cubic O$_{8}$W$_{2}$Zr [#198], tungsten antisite on the zirconium site by r2SCAN with HSE06 band edges (remark: further charges may be stable) -> unpaired electrons (charge +2) 0.00, unpaired electrons (charge +1) 1, unpaired electrons (charge 0) 2, unpaired electrons (charge -1) 3